With r²SCAN, we obtain for GaPd$_6$Hf [P4/mmm] an unscreened Drude plasma frequency ħω_p of 3.78 eV, a minimum unscreened plasma energy over polarizations of 3.70 eV, a lowest plasmon energy of 9.98 eV, a solar absorptance α$_s$ (opaque) of 43 %, a daylight transmittance of a 10 nm film of 14 % and a hyperbolic spectral bandwidth Δ(ħω) of 0.00 eV. With r²SCAN, we obtain for Ti$_5$GaS$_8$ [C2/m] a partial DOS of Ga 4s states at E$_F$ per eV and Ga atom of 0.016, a partial DOS of Ga 4p states at E$_F$ per eV and Ga atom of 0.18, a partial DOS of Ti 3d states at E$_F$ per eV and Ti atom of 0.98 and a partial DOS of S 3p states at E$_F$ per eV and S atom of 0.074. With r²SCAN, we obtain for KNaPdH4 [I-4m2] a m*$_{DOS}$ (electrons) of 0.66 mₑ, a N$_C$ (300 K) of 1.3e+19 per cm³, a gap to the next-higher conduction band of 1.84 eV, an effective mass of a hole (m*$_h$) of 4.3 mₑ, a m*$_{DOS}$,h of 8.2 mₑ and an effective density of states in the valence band at 300 K of 5.9e+20 per cm³. With r2SCAN with HSE06 band edges, we obtain for V$_{\mathrm{O}}$ in zincospiroffite (Zn$_2$Te$_3$O$_8$) (frac. coords [0.08, 0.09, 0.35], Wyckoff symbol 8f) (remark: further charges may be stable) a zero-phonon transition energy for hole capture by the q = +1 defect of 2.39 eV, a Franck-Condon shift d$_{FC}$ for capture of a hole by a center of charge +1 of 2.09 eV, an average phonon energy for hole capture in charge state +1 of 24 meV, a Huang–Rhys factor S (lower bound, hole capture, q = +1) of 87.5 and a classical hole capture barrier (q = +1) of 0.01 eV. With HSE, we obtain for PuURb$_2$Se$_6$ [Fm-3m] a calculated single-spin-channel band gap of 1.80 eV. With r2SCAN with HSE06 band edges, we obtain for the MgGa$_2$–α-Ga$_2$O$_3$(0001) interface (remark: this method failed its lab check) a barrier height Φ$_{Bn}$ of -0.46 eV and a barrier height Φ$_{Bp}$ of 5.09 eV. With r²SCAN, we obtain for CuSc$_2$Si$_2$ [C2/m] a K$_0$ of 115 GPa. Calculations on Sn$_{13}$Co$_4$Nd$_3$ [Pm-3n] with r²SCAN yield a C11 of 158 GPa, a C12 of 53.0 GPa and a C44 of 45.8 GPa. Calculations on AlCu$_2$Pt$_2$Co [Fmm2] with GGA-PBEsol yield an E$_{form}$ of -0.03 eV/atom. Calculations on Sr2P2Se6 [P21/c] with r2SCAN + SOC yield a hole-band spin splitting of 0.00 meV, a spin-splitting parameter α of the valence band of 0.00 eV Å, a magnitude of the conduction-band spin splitting of 0.00 meV and a spin-splitting parameter α of the conduction band of 0.00 eV Å. Calculations on RbSbSeO$_6$ [P312] with r²SCAN yield a V/N of 15.8 A^3/atom. With r²SCAN, we obtain for Pt$_6$RhZr [P4/mmm] a plasma frequency ω$_p$ of 4.42 eV, a Fermi velocity v$_F$ (rms) of 3.67 ×10⁵ m/s, a resistivity–mean free path product (ρλ) of 10.8 ×10⁻¹⁶ Ω m², an ω$_p$,min of 4.21 eV, a largest principal value of ω$_p$ of 4.52 eV and a figure of merit ρλ along the optimal transport axis of 10.7 ×10⁻¹⁶ Ω m². With HSE, we obtain for N on O's site in CdGaON [Pca21] an ε(0/−) − E$_v$ of 0.90 eV and an E$_c$ − ε(0/−) of 0.76 eV. Calculations on Al$_3$Zr$_2$Ge [Pmm2] with GGA-PBEsol yield an elastic-constant Debye temperature T$_D$ of 380.6 K. With r²SCAN, we obtain for Ga$_4$Ag$_2$Mg [Imm2] a ρ$_{calc}$ of 6.60 g/cm3. With r²SCAN, we obtain for InCu$_6$Sc$_{12}$ [Im-3] an electron population outside the atomic regions per formula unit of 0.91. With BEEF-vdW, we obtain for CoSn2 [I4/mcm] a calculated energy band gap of 0.00 eV. With r2SCAN+rVV10 shifted to the HSE06 gap, we obtain for C$_{18}$H$_{38}$N$_4$O$_7$ [C2] an absorption threshold for vertical transitions at α = 1 μm⁻¹ of 6.49 eV, a calculated energy difference ΔE (absorption onset minus band gap) of 0.13 eV, an absorption threshold for vertical transitions at α = 10 μm⁻¹ of 6.51 eV, an α$_{dir}$(589 nm) of 0.00 per μm and a theoretical maximum power conversion efficiency of a 0.5 μm thick solar cell from direct absorption of 0.0 %. Calculations on Ba2ScBiO6 [R-3] (-1% biaxial strain in the (0001) plane) with SevenNet-0 (machine-learned potential) (remark: doubtful) yield a V/N of 15.1 A^3/atom. Calculations on C$_5$H$_{11}$Cl$_3$GaN [P-1] with r2SCAN+rVV10 yield a dE_g/dP of 28.7 meV/GPa, a calculated ∂E$_g$/∂(ln V) of -0.28 eV, a calculated direct band gap deformation potential ∂E$_g$,dir/∂ln V of -0.68 eV and a bulk modulus (K) of 9.9 GPa. Calculations on As$_{\mathrm{Te}}$ in alpha-GeTe with r2SCAN+rVV10 with HSE06 band edges yield an ε(0/−) − E$_v$ of 0.00 eV and an E$_c$ − ε(0/−) of 0.72 eV. Calculations on CuFe$_2$Ge$_2$ [Pmma] with r²SCAN (remark: may be too low, without LO-TO splitting) yield a max. phonon frequency of 345 cm⁻¹. With r2SCAN+rVV10, we obtain for PdBa$_3$As$_4$ [Immm] an Im ε$_{inter}$ at ħω = 0.5 eV of 4.9, an Im ε$_{inter}$ at ħω = 0.75 eV of 4.1, an Im ε$_{inter}$ at ħω = 1 eV of 3.9, an Im ε$_{inter}$ at ħω = 1.25 eV of 8.8, an Im ε$_{inter}$ at ħω = 1.5 eV of 12 and an Im ε$_{inter}$ at ħω = 2 eV of 8.8. With r²SCAN, we obtain for ZrIrGe2 [Immm] a DOS at the Fermi level (SOC included) of 0.33 per eV per atom.